Calculated properties

[r²SCAN] Ti3GeO8 (C222): temperature derivative of thermal pressure in the a direction at 300 K = 2.8 MPa/K, temperature derivative of thermal pressure in the b direction at 300 K = 2.7 MPa/K, c-axis thermal pressure coefficient at 300 K = 2.9 MPa/K